Calculated properties

| crystal | space group | case | theory | remark | result |
|---|---|---|---|---|---|
| Sc3TaN4 | Cmmm | - | r²SCAN | - | wavelength (dip in reflectance) 500 nm; reflectance (dip in reflectance) 4 % |
| Ca2MnVO6 | P2_1/m | - | HSE06 | - | sizes of the largest moments within atomic spheres (Mn) 3.24 μB |
| Y3Au2Zn | P4/mmm | - | r²SCAN | - | mean Bader basin volume (Y) 16.2 Å³; mean Bader basin volume (Au) 30.9 Å³; mean Bader basin volume (Zn) 26.8 Å³ |
| Rh6Zn5Sn | Cmmm | - | r²SCAN | - | interband ε2 (0.5 eV) 24; interband ε2 (0.75 eV) 16; interband ε2 (1 eV) 15; interband ε2 (1.25 eV) 13; interband ε2 (1.5 eV) 14; interband ε2 (2 eV) 17 |
| MgLuPt2Al2 | P-3m1 | - | GGA-PBEsol | - | bulk modulus 117 GPa |
| TbPdZn | P-62m | - | r²SCAN | - | states at the Fermi level per eV per atom of its element (Tb 5d) 1.11; states at the Fermi level per eV per atom of its element (Pd 4d) 0.16; states at the Fermi level per eV per atom of its element (Zn 3d) 0.008 |
| CaSiCl | R-3m | - | r²SCAN+rVV10 | - | electron mass (in the ab plane) 0.20 m_e; electron mass (along c) 28 m_e |
| HfTi2MoC2N2 | C2 | Imm2 order | GGA-PBEsol | - | density of states within about 0.4 eV of the Fermi level 0.367 states/eV per atom |
| YCuOTe | P4/nmm | - | HSE06 | - | mean electron effective mass 0.96 m_e |
| Ba12Ga7O | R-3 | - | r²SCAN | - | magnetisation 0.014 T; spin polarisation at Fermi level 31 % |
| Hf3Ni2Cu4 | P-62m | - | r²SCAN | - | states at the Fermi level 0.50 per eV per atom |
| BaAu2SnS4 | C2221 | N on S's site, site 8c at 0.22 0.32 0.01, in the growth that favours it most | r²SCAN+rVV10 with HSE06 band edges | further charges may be stable | formation energy with Fermi level in mid gap 3.44 eV |
| Ir2B | P63/mmc | - | r²SCAN | - | states at the Fermi level 0.60 per eV per atom |
| LaFeSiN | P4/nmm | - | r²SCAN | - | bulk modulus 137 GPa |
| half-Heusler YPdSb | - | As-on-Sb substitution, at the chemical potential limit most favorable to the defect | r²SCAN with HSE06 band edges | - | formation energy with Fermi level at valence band top (charge 0) 0.42 eV |
| MgAg7Ga2Sn2 | Cmmm | - | r²SCAN | - | unscreened plasma energy of free electrons 7.09 eV; least unscreened plasma energy over polarisations 6.47 eV; lowest plasmon 10.39 eV; plasmonic quality −ε1/ε2 at 633 nm 1.1; sunlight absorbed by an opaque piece 22 %; daylight through a 10 nm film 24 % |
| Cs3NaSe2 | Ibam | - | r²SCAN+rVV10 | - | nearest neighbours (Na–Se) 2.99 Å; nearest neighbours (Cs–Se) 3.49 Å |
| FeTiRuO6 | P-31c | - | r²SCAN+U | - | electron mass (in the ab plane) 2.6 m_e; electron mass (along c) 2.1 m_e |
| Tl4InBr7 | C2/m | - | r²SCAN+rVV10 | - | nearest neighbours (In–Br) 2.62 Å; nearest neighbours (Tl–Br) 3.16 Å |
| BeZnSi2As4 | I-4 | - | r²SCAN | - | mean Bader charge (Be) 1.57 e; mean Bader charge (Zn) 0.56 e; mean Bader charge (Si) 1.32 e; mean Bader charge (As) -1.20 e |
| La3BO3N2 | Pnma | (0 0 1) facet, terminated by La over O | r²SCAN | - | empty surface states below conduction bottom 0.20 eV; tensile surface stress averaged over directions 1.1 N/m |
| Au2SiSb | R-3m | - | r²SCAN | - | unscreened plasma energy of free electrons 8.52 eV; least unscreened plasma energy over polarisations 7.82 eV; lowest plasmon 10.61 eV; plasmonic quality −ε1/ε2 at 633 nm 1.2; sunlight absorbed by an opaque piece 18 %; daylight through a 10 nm film 14 % |
| huntite CaMg3(CO3)4 | - | - | r²SCAN | signs depend on the cell's orientation | Pockels coefficient (r11) -1.50 pm/V; Pockels coefficient (r41) 0.77 pm/V |
| TaWB2 | Amm2 | - | r²SCAN | - | volume 10.8 Å³/atom |